Calculated properties

DFT (r2SCAN) predicts that ScRhPtCu (Pmmm) has a C44 of 111 GPa, a C55 of 96.2 GPa and a C66 of 89.5 GPa. r2SCAN+rVV10 gives FrSrAs (P4/nmm) a C11 of 38.4 GPa, a C12 of 7.9 GPa, a C13 of 13.9 GPa, a C33 of 34.1 GPa, a C44 of 4.5 GPa and a C66 of 17.1 GPa. r2SCAN+rVV10 gives C15H15NO2 (P-1) a C11 of 17.5 GPa, a C12 of 5.8 GPa, a C13 of 10.5 GPa, a C22 of 29.8 GPa, a C23 of 12.4 GPa and a C33 of 24.6 GPa. DFT (r2SCAN) predicts that ZnGaAlS4 (I-4) has a C11 of 74.0 GPa, a C12 of 35.5 GPa, a C13 of 40.5 GPa, a C33 of 81.8 GPa, a C44 of 44.8 GPa and a C66 of 43.7 GPa. DFT (r2SCAN) predicts that Y3CP (Cmcm) has a C11 of 200 GPa, a C12 of 51.1 GPa, a C13 of 48.6 GPa, a C22 of 127 GPa, a C23 of 63.4 GPa and a C33 of 176 GPa. r2SCAN+rVV10 predicts that C6H6As2Cl4N2 (P-1) has a C24 of 4.3 GPa, a C25 of -0.9 GPa, a C26 of -1.5 GPa, a C34 of 0.3 GPa, a C35 of 1.4 GPa and a C36 of 1.4 GPa. DFT (r2SCAN) predicts that BaLu2O4 (Cmcm) has a C44 of 82.1 GPa, a C55 of 48.6 GPa and a C66 of 62.2 GPa. r2SCAN+rVV10 gives Sr3Ga2P4 (Pnnm) a C11 of 55.3 GPa, a C12 of 39.2 GPa, a C13 of 31.1 GPa, a C22 of 115 GPa, a C23 of 38.0 GPa and a C33 of 115 GPa. r2SCAN+U gives Y2W2O7 (C2/m) a C46 of -3.0 GPa. DFT (r2SCAN) gives DyNi2B2 (C2/c) a C44 of 85.4 GPa, a C55 of 89.9 GPa, a C66 of 69.4 GPa, a C15 of 3.0 GPa, a C25 of -18.0 GPa and a C35 of 4.8 GPa. DFT (r2SCAN) predicts that Sr3Zr2O7 (I4/mmm) has a C11 of 290 GPa, a C12 of 59.7 GPa, a C13 of 76.3 GPa, a C33 of 260 GPa, a C44 of 67.2 GPa and a C66 of 67.0 GPa. DFT (r2SCAN) gives Ho3Mn3Ga2Si (P-62m) a C11 of 137 GPa, a C12 of 38.6 GPa, a C13 of 56.4 GPa, a C33 of 131 GPa and a C44 of 79.9 GPa. DFT (r2SCAN) predicts that Ba4Zr3O10 (I4/mmm) has a C11 of 276 GPa, a C12 of 72.0 GPa, a C13 of 76.0 GPa, a C33 of 244 GPa, a C44 of 61.6 GPa and a C66 of 78.8 GPa. r2SCAN+rVV10 predicts that TiF4 (C2/c) has a C11 of 44.2 GPa, a C12 of 4.7 GPa, a C13 of 17.9 GPa, a C22 of 31.1 GPa, a C23 of 15.1 GPa and a C33 of 40.2 GPa. DFT (r2SCAN) predicts that SrBi2O4 (I41) has a C16 of -6.0 GPa. DFT (r2SCAN) gives MnAl (Pmma) a C44 of 70.7 GPa, a C55 of 42.9 GPa and a C66 of 110 GPa.